Simulation summary

B32 LiIn
functional: PBE
unit cell volume: 324.8 Å³
number of formula units Z: 8

GeSiO4 (P63)
functional: PBEsol
unit cell volume (12 atoms): 198.6 Å³

tetragonal scandium manganese silicide ScMn2Si2 (I4/mmm)
functional: HSE06
remark: doubtful
unit cell volume: 166.6 Å³
number of atoms in the cell: 10

cubic ordered Hf0.5Zr0.5Zn (Fm-3m)
functional: SOGGA
unit cell volume: 278.8 Å³
number of atoms in the cell: 16
volume per atom: 17.43 Å³

hexagonal La-Sc compound LaSc3 (P-6m2)
functional: vdW-DF2
unit cell volume: 114.7 Å³
number of formula units Z: 1

monoclinic ScTa24As16S16 (Pm)
functional: r²SCAN
unit cell volume: 1051 Å³
number of atoms in the cell: 57

monoclinic hafnium zirconium titanium selenide HfZrTiSe6 (Cm)
functional: rev-vdW-DF2
unit cell volume (Z = 2): 430.0 Å³
volume per atom: 23.89 Å³

Sr2PdAg (R3m)
functional: r²SCAN
unit cell volume (hexagonal axes, Z = 3): 424.3 Å³

monoclinic bismuth copper oxide BiCuO2 (C2/c)
functional: r2SCAN+U
unit cell volume: 288.5 Å³
number of formula units Z: 4
volume per atom: 18.03 Å³

orthorhombic La-Pt compound LaPt (Cmcm)
functional: PET-OMat (a learned potential that was trained on PBE), at its own relaxed structure and not DFT's
unit cell volume (8 atoms): 204.1 Å³

triclinic SrLa3Cr2Ru2O12 (P1)
functional: r²SCAN
unit cell volume (20 atoms): 240.8 Å³

tetragonal barium oxide Ba3O2 (I41md)
functional: r²SCAN
unit cell volume: 742.5 Å³
number of atoms in the cell: 20
volume per atom: 37.12 Å³